Simulation summary

- ilmenite (FeTiO3): r2SCAN formation enthalpy -2.54 eV per atom [experiment: formation enthalpy = -1233.3 kJ/mol (ilmenite, 298 K)]
- MgGeB2O6 (space group C2/c): r2SCAN formation enthalpy -2.39 eV per atom
- Tl2TiI5Br (space group I4mm, #107): r2SCAN+rVV10 formation enthalpy -0.84 eV per atom
- Mn2Au3Al3 (space group P63/mcm, #193): r2SCAN formation enthalpy -0.36 eV per atom
- Tl2S3 (space group C2/c, #15): r2SCAN formation enthalpy -0.18 eV per atom
- Pt2AuGe4 (space group R-3m): r2SCAN formation enthalpy -0.23 eV per atom
- LaNi2P2 (space group I4/mmm, #139): PBEsol formation enthalpy -1.08 eV per atom
- LaPaTe4 (space group P21/m): r2SCAN+rVV10 formation enthalpy -1.32 eV per atom